At the r2SCAN+U level, PbMnO3 (space group Pm-3m) shows a nearest-neighbour Mn–O distance of 1.93 Å and a nearest-neighbour Pb–O distance of 2.72 Å. At the r²SCAN level, ordered ZnGa0.8Al0.2 (space group Pmmn) shows a nearest-neighbour Zn–Ga distance of 2.60 Å, a shortest Zn–Zn bond length of 2.60 Å and a nearest-neighbour Ga–Al distance of 2.69 Å.